First-principles data

We ran DFT-r2SCAN on Zr4CuInC2 (P-6m2) and found that its nearest neighbours (Zr–C) is 2.29 Å, its nearest neighbours (Zr–Cu) is 2.79 Å and its nearest neighbours (Zr–In) is 3.17 Å.

We ran DFT-r2SCAN on La3Cu8Zn (P3m1) and found that its nearest neighbours (Cu–Cu) is 2.51 Å, its nearest neighbours (Cu–Zn) is 2.81 Å and its nearest neighbours (La–Cu) is 2.92 Å.

When La3Rh8Au (R-3m) is calculated with DFT-r2SCAN, the nearest neighbours (Rh–Rh) is 2.61 Å, the nearest neighbours (Rh–Au) is 2.79 Å and the nearest neighbours (La–Rh) is 3.06 Å.

When Ba3Zn10In (Immm) is calculated with DFT-r2SCAN, the nearest neighbours (Zn–Zn) is 2.66 Å, the nearest neighbours (Zn–In) is 2.92 Å and the nearest neighbours (Ba–Zn) is 3.28 Å.